Simulation summary

crystal, symmetry, theory, result
C₂₆H₂₂Cu₃N₈O₁₀, P1̄, r2SCAN+rVV10, 11 component of the elastic stiffness tensor in Voigt notation 72.0 GPa; 12 component of the elastic stiffness tensor in Voigt notation 34.8 GPa; 13 component of the elastic stiffness tensor in Voigt notation 28.1 GPa; 22 component of the elastic stiffness tensor in Voigt notation 44.1 GPa; 23 component of the elastic stiffness tensor in Voigt notation 21.8 GPa; 33 component of the elastic stiffness tensor in Voigt notation 26.5 GPa
Sr₂AgAu₄Ga₃, P4̄m2, r²SCAN, 11 component of the elastic stiffness tensor in Voigt notation 99.3 GPa; 12 component of the elastic stiffness tensor in Voigt notation 49.4 GPa; 13 component of the elastic stiffness tensor in Voigt notation 75.2 GPa; 33 component of the elastic stiffness tensor in Voigt notation 98.5 GPa; 44 component of the elastic stiffness tensor in Voigt notation 19.4 GPa; 66 component of the elastic stiffness tensor in Voigt notation 14.2 GPa
ZrPd₃Au₄, Immm, r²SCAN, 11 component of the elastic stiffness tensor in Voigt notation 214 GPa; 12 component of the elastic stiffness tensor in Voigt notation 151 GPa; 13 component of the elastic stiffness tensor in Voigt notation 138 GPa; 22 component of the elastic stiffness tensor in Voigt notation 213 GPa; 23 component of the elastic stiffness tensor in Voigt notation 129 GPa; 33 component of the elastic stiffness tensor in Voigt notation 208 GPa
TlV₅S₈, Cm, r2SCAN and HSE06, 11 component of the elastic stiffness tensor in Voigt notation 115 GPa; 12 component of the elastic stiffness tensor in Voigt notation 34.8 GPa; 13 component of the elastic stiffness tensor in Voigt notation 39.5 GPa; 22 component of the elastic stiffness tensor in Voigt notation 145 GPa; 23 component of the elastic stiffness tensor in Voigt notation 40.9 GPa; 33 component of the elastic stiffness tensor in Voigt notation 115 GPa
Ta4Nb4Rh, I4/mmm, r²SCAN, 11 component of the elastic stiffness tensor in Voigt notation 313 GPa; 12 component of the elastic stiffness tensor in Voigt notation 150 GPa; 13 component of the elastic stiffness tensor in Voigt notation 162 GPa; 33 component of the elastic stiffness tensor in Voigt notation 273 GPa; 44 component of the elastic stiffness tensor in Voigt notation 56.6 GPa; 66 component of the elastic stiffness tensor in Voigt notation 65.2 GPa
C₁₃H₁₄Cl₂CoN₂, P2₁/m, r2SCAN+rVV10, 11 component of the elastic stiffness tensor in Voigt notation 13.0 GPa; 12 component of the elastic stiffness tensor in Voigt notation 10.6 GPa; 13 component of the elastic stiffness tensor in Voigt notation 10.0 GPa; 22 component of the elastic stiffness tensor in Voigt notation 26.3 GPa; 23 component of the elastic stiffness tensor in Voigt notation 8.3 GPa; 33 component of the elastic stiffness tensor in Voigt notation 18.4 GPa
ZrTi5N4, C2/m, r²SCAN, 46 component of the elastic stiffness tensor in Voigt notation -14.3 GPa
MgCr₂SnSe₆, R3, r²SCAN, 15 component of the elastic stiffness tensor in Voigt notation -1.0 GPa
Sc₂GaSi, Amm2, r²SCAN, 44 component of the elastic stiffness tensor in Voigt notation 56.8 GPa; 55 component of the elastic stiffness tensor in Voigt notation 51.9 GPa; 66 component of the elastic stiffness tensor in Voigt notation 99.9 GPa
Bi(N3)3, P-1, r2SCAN+rVV10, 24 component of the elastic stiffness tensor in Voigt notation -3.6 GPa; 25 component of the elastic stiffness tensor in Voigt notation 0.0 GPa; 26 component of the elastic stiffness tensor in Voigt notation 8.4 GPa; 34 component of the elastic stiffness tensor in Voigt notation 10.4 GPa; 35 component of the elastic stiffness tensor in Voigt notation -12.4 GPa; 36 component of the elastic stiffness tensor in Voigt notation 2.8 GPa
Fe₃Co, Cmcm, r²SCAN, 44 component of the elastic stiffness tensor in Voigt notation 75.6 GPa; 55 component of the elastic stiffness tensor in Voigt notation 128 GPa; 66 component of the elastic stiffness tensor in Voigt notation 131 GPa
Gd₂GeO₅, Pnma, r²SCAN, 11 component of the elastic stiffness tensor in Voigt notation 209 GPa; 12 component of the elastic stiffness tensor in Voigt notation 95.9 GPa; 13 component of the elastic stiffness tensor in Voigt notation 101 GPa; 22 component of the elastic stiffness tensor in Voigt notation 246 GPa; 23 component of the elastic stiffness tensor in Voigt notation 126 GPa; 33 component of the elastic stiffness tensor in Voigt notation 220 GPa
Co₈Pt₃, C2/m, r²SCAN, 11 component of the elastic stiffness tensor in Voigt notation 329 GPa; 12 component of the elastic stiffness tensor in Voigt notation 193 GPa; 13 component of the elastic stiffness tensor in Voigt notation 143 GPa; 22 component of the elastic stiffness tensor in Voigt notation 264 GPa; 23 component of the elastic stiffness tensor in Voigt notation 183 GPa; 33 component of the elastic stiffness tensor in Voigt notation 335 GPa
MgAg₄Al, Amm2, r²SCAN, 44 component of the elastic stiffness tensor in Voigt notation 53.3 GPa; 55 component of the elastic stiffness tensor in Voigt notation 42.1 GPa; 66 component of the elastic stiffness tensor in Voigt notation 58.5 GPa
CrV₃Se₆, P1̄, r²SCAN, 45 component of the elastic stiffness tensor in Voigt notation 2.8 GPa; 46 component of the elastic stiffness tensor in Voigt notation -5.2 GPa; 56 component of the elastic stiffness tensor in Voigt notation 0.3 GPa
AsF₃, Pna2₁, r2SCAN+rVV10, 11 component of the elastic stiffness tensor in Voigt notation 23.8 GPa; 12 component of the elastic stiffness tensor in Voigt notation 13.0 GPa; 13 component of the elastic stiffness tensor in Voigt notation 6.4 GPa; 22 component of the elastic stiffness tensor in Voigt notation 23.3 GPa; 23 component of the elastic stiffness tensor in Voigt notation 10.1 GPa; 33 component of the elastic stiffness tensor in Voigt notation 34.8 GPa